compound	space group	system	theory	remark	result	measured
Sc3Fe2Zn intermetallic	P4/mmm, tetragonal	-	r2SCAN	-	worst-axis ρ_0λ 22.3 ×10⁻¹⁶ Ω m²; transport spin polarization 61 %	-
BaIr4Bi12 intermetallic	Im-3, cubic	(301) surface plane	r²SCAN+rVV10	-	surface formation energy 1.0 J/m²	-
cesium cadmium zinc fluoride (Cs2CdZnF6)	Fm-3m, cubic	-	HSE06	-	theoretical density 5.560 g/cc; mean nearest-neighbour distance 2.308 Å; lattice parameter a 8.734 Å; avg. distance from Cs to its 12 NNs 3.089 Å	-
MoS2	C2/m	-	SCAN	doubtful: it includes the strain energy of another functional's geometry	enthalpy of formation -0.8 eV atom⁻¹	MoS2 (P63/mmc): formation enthalpy = -275.4 kJ/mol, or -0.9514 eV/atom (298 K)
P2SSe2	C2/m, monoclinic	-	HSE06+D3(BJ)	-	calculated VBM–CBM gap 0.6 eV	-
lanthanum magnesium germanide (La2Mg6Ge3)	P-62m, hexagonal	-	r2SCAN	-	bulk modulus 56 GPa	-
C10H15ClN4OSZn	P-1, triclinic	-	HSE06	-	calculated VBM–CBM gap 2.7 eV	-
strontium hafnium vanadium oxide (SrHfVO5)	C2/c, monoclinic	-	r²SCAN+U	-	closest V–O contact distance 1.79 Å; closest Hf–O contact distance 2.01 Å; closest Sr–O contact distance 2.41 Å	-
calcium gold silicide (CaAu11Si)	C2/m, monoclinic	-	r2SCAN	-	enthalpy of formation -0.2 eV atom⁻¹	-
Sc3Pd2Ga intermetallic	P4/mmm, tetragonal	-	r2SCAN	-	reflectance at 450 nm 35 %; reflectance at 550 nm 46 %; reflectance at 633 nm 51 %; reflectance at 650 nm 53 %	-
CoPd7 intermetallic	I4/mmm, tetragonal	-	r2SCAN	-	μ_0M 0.44 T; degree of spin polarisation at the Fermi energy -51 %	-
Hf2Ni4ZnGa intermetallic	P-3m1, trigonal	(10-10) surface plane, 10.5 Å thick	PET-OMat-S (machine-learned potential)	-	surface formation energy 2.3 J/m²	-